Calculated properties

compound & symmetry & method & remark & magnetic moment [μB/formula unit] \\
\hline
HfAl4C4 & P-3m1, #164 & r²SCAN & - & 0.00 \\
samsonite (Ag4MnSb2S6) & - & r²SCAN & - & 0.00 \\
Na2Cu(SO4)2 & C2/m, #12 & r2SCAN+U+rVV10 & - & 0.00 \\
Nb2PtS6 & P-3m1, #164 & r²SCAN & the magnetic order is undecided & 1.5 \\
NaUO3 & Pm-3m, #221 & PBEsol+U & another spin order may be lower & 1.0 \\
Co3Al2GeO8 & Imm2 & GGA-PBE & another spin order may be lower & 1.36 \\
FeNi2Ir2 & R-3m & r²SCAN & the magnetic order is undecided & 4.63 \\
CuMn2O5 & C2/c & r2SCAN+U+rVV10 & - & 5.00 \\
WZ AlAs & - & r2SCAN+rVV10 & - & 0.00 \\
PbNbSe2 & P-6m2 & r²SCAN & - & 0.00 \\
Rb2Ba6Sb5HO & I4/mcm, #140 & r²SCAN & - & 0.00 \\
Ba2CuMoO6 & C2/m, #12 & r²SCAN & - & 0.00 \\
BaCu3O4 & Cmmm, #65 & r2SCAN+U & - & 0.00 \\
MnPO4·H2O & C2/c, #15 & r2SCAN+U & - & 0.00 \\
LaAuCoGe2 & I-4m2 & GGA-PBEsol & - & 1.37 \\
LiCu3Rh6O12 & P-31m, #162 & r²SCAN & the magnetic order is undecided & 1.99 \\